Simulation summary

Ca3Cu4Zn4 (I-43m, no. 217) / DFT (r2SCAN) / median phonon energy weighted by contribution to the resistivity at 77 K 11 meV
Sn5Te6 (R-3m, no. 166) / DFT (r2SCAN) / median phonon energy weighted by contribution to the resistivity at 77 K 7.1 meV
Sc3Se4 (Cmmm, no. 65) / DFT (r2SCAN) / median phonon energy weighted by contribution to the resistivity at 77 K 20 meV
C2TaTi (P4/mmm, no. 123) / DFT (r2SCAN) / median phonon energy weighted by contribution to the resistivity at 77 K 17 meV
LuAu4 (I4/m) / PBEsol + SOC / median phonon energy weighted by contribution to the resistivity at 77 K 8.9 meV
Sr2Mg3Zn2 (C2/m) / DFT (r2SCAN) / median phonon energy weighted by contribution to the resistivity at 77 K 10 meV
NiTi4Zn (P4/mmm, no. 123) / DFT (r2SCAN) / median phonon energy weighted by contribution to the resistivity at 77 K 13 meV
HgZr3 (Pm-3n, no. 223) / DFT (r2SCAN) / median phonon energy weighted by contribution to the resistivity at 77 K 15 meV